| Compound | Symmetry | Functional | Elastic constant (C11) [GPa] | Elastic constant (C12) [GPa] | Elastic constant (C13) [GPa] | Elastic constant (C22) [GPa] | Elastic constant (C23) [GPa] | Elastic constant (C33) [GPa] |
|---|---|---|---|---|---|---|---|---|
| Sr2RhIrGa4 | Amm2 | r²SCAN | 103 | 78.8 | 33.9 | 137 | 27.6 | 84.8 |